Computed values

compound	symmetry	functional	remark	result
C1 Cr1 N1 Ti1	R3m	revTPSS	not the ground state; doubtful	conventional cell volume (hexagonal axes, 12 atoms) 111.3 Å³
Ba4 Sb2 Te1	I-42d	r2SCAN+rVV10	-	volume of the unit cell (Z = 4) 1139 Å³
Br1 Rh1 S1	Pmmn	rev-vdW-DF2	-	volume of the conventional unit cell (Z = 2) 131.8 Å³
Ga1 Mn1 Nb1 O5	C2/c	PBE+U	-	conventional cell volume 410.2 Å³; number of atoms in the cell 32; volume per atom 12.82 Å³